AuCeZn [No. 62] / r2SCAN meta-GGA / average atomic basin volume of cerium from Bader analysis 21.2 Å^3 / average atomic basin volume of gold from Bader analysis 27.5 Å^3 / average atomic basin volume of zinc from Bader analysis 17.1 Å^3
BaMgMnTe3 [No. 63], calculated at 300 K / r²SCAN+rVV10 / lattice thermal conductivity κL of an individual 100 nm crystallite along the a axis 1.2 W/m·K / single-grain lattice thermal conductivity κl (b axis, 100 nm grain) 0.76 W/m·K / κL ∥ c (within one 100 nm grain) 0.63 W/m·K
PtSnTb [No. 62] / r2SCAN meta-GGA / elastic stiffness constant C11 174 GPa / elastic stiffness constant C12 68.5 GPa / elastic stiffness constant C13 71.3 GPa / elastic stiffness constant C22 189 GPa / elastic stiffness constant C23 128 GPa / elastic stiffness constant C33 190 GPa
CsGeHgRbSe4 [No. 23] / r2SCAN meta-GGA / formation energy from the elements -0.84 eV/atom
O8RbS2Sc [No. 164] / r2SCAN meta-GGA / B0 25 GPa
NiRhY2 [No. 51], periodic 1/1 multilayer / SevenNet-0 (machine-learned potential) / cell volume per atom 22.2 Å^3/atom
CaO8PdV2 [No. 147] / r²SCAN+D3(BJ)-ATM / lowest optical-branch frequency at the BZ center (negative for an imaginary mode) -58.52 cm-1 / average ε∞ 5.567 / directionally averaged long-wavelength refractive index 2.360 / linear birefringence (e-ray index minus o-ray index) -0.208
Sc4GaSnC2 [P-6m2] / r2SCAN meta-GGA / bare intraband plasma frequency ħω_p 4.49 eV / minimum Drude plasma frequency over polarization directions 0.27 eV / lowest volume plasmon energy Ep 12.95 eV / −Re(ε)/Im(ε) at a wavelength of 633 nm 0.04 / αs (opaque sample) 47 % / daylight transmission at 10 nm thickness 34 %
Ca2S6Tl2U [No. 12] / r²SCAN+rVV10 / average atomic basin volume of thallium from Bader analysis 31.0 Å^3 / average atomic basin volume of calcium from Bader analysis 13.4 Å^3 / average atomic basin volume of uranium from Bader analysis 17.3 Å^3 / average atomic basin volume of sulfur from Bader analysis 31.6 Å^3
As2BaCe [No. 166], temperature: 600, bands: hse06, carriers: holes, doping: 19 / AMSET without the carriers' screening of phonons (r²SCAN's bands fitted to HSE06's, with spin-orbit coupling) / p-type carrier mobility at 600 K computed with AMSET 14 cm²/Vs / AMSET hole mobility along the second-best axis at 600 K 16 cm²/Vs / ratio of POP to total scattering rate for holes in the pristine crystal at T = 600 K 97 % / intrinsic hole–polar-phonon scattering rate at 600 K 143.9 per ps / μp from AMSET at 600 K and 10¹⁹ holes/cm³ 13 cm²/Vs / p-type conductivity at p = 10¹⁹ cm⁻³ and 600 K (AMSET) 20 S/cm
Y2NiRuAl [Imm2] / r2SCAN meta-GGA / Al 3p PDOS per atom integrated over occupied states 2.2 / DOS-weighted average of E − EF over occupied Al 3p states -2.81 eV
Na/In2AsP(001) contact / r²SCAN with HSE06 band edges (remark: this method failed a lab check: a barrier's change between two contacts on one III–V crystal; this method failed a lab check: a barrier's change between two nitrides or other such compounds on Si or Ge) / electron injection barrier -0.29 eV / hole injection barrier 1.04 eV
Sc5Ge2Sb2 [Cmce] / r2SCAN meta-GGA (remark: metallic, and in good metals electrons carry most of the heat) / B/G ratio 1.70 / longitudinal wave speed cL 5.17 km s⁻¹ / transverse elastic wave velocity vt 2.97 km s⁻¹ / vm 3.30 km s⁻¹ / θ_Debye 351 K / minimum phonon thermal conductivity 0.79 W/m·K
chalcopyrite magnesium germanium arsenide, Sb atom occupying a Ge lattice site (SbGe), at the chemical potential limit most favorable to the defect / r²SCAN with HSE06 band edges / formation energy at the VBM for charge state +1 0.01 eV / formation energy at the VBM for charge state 0 1.24 eV / formation energy at the VBM for charge state -1 2.85 eV
Co2VZr2 [No. 71] / r2SCAN meta-GGA / DOS at the Fermi level 0.90 per eV per atom
Ni2MnTe2 [P-3m1] / r2SCAN meta-GGA / calculated band-gap energy 0.00 eV
Mn2Na3Te6U [No. 12] / r²SCAN+rVV10 / magnetic moment 0.92 Bohr magnetons per atom
Co2La4Sn5 [No. 12], 119Sn Mössbauer spectroscopy / r2SCAN meta-GGA / mean isomer shift δ with respect to CaSnO3 or SnO2 1.93 mm/s
Sc3Ag2Ir [P-3m1] / PET-OMAD-S (machine-learned potential) / transverse wave speed cT in a polycrystalline solid 2.259 km s⁻¹ / ΘD (elastic) 287.8 K
OSeYb [No. 129] / r2SCAN meta-GGA / magnetic moment 0.22 Bohr magnetons per atom
Mn2Au3Zn [Cmmm] / r2SCAN meta-GGA / cell volume per atom 16.2 Å^3/atom
AsBiGaIn [No. 115] / r2SCAN meta-GGA / lowest optical-branch frequency at the BZ center (negative for an imaginary mode) 28.96 cm-1
nickel selenate [No. 15] / r²SCAN+U / formation energy relative to the convex hull 124 meV/atom / density 4.02 g/cc [lab value: NiSeO4 (NiSO4 type, Cmcm): density 4.808 g/cm³ (298 K, X-ray density, X-ray powder diffraction)]
B2Cs2Ga2O7 [No. 14] / HSE06 hybrid DFT / calculated band-gap energy 5.74 eV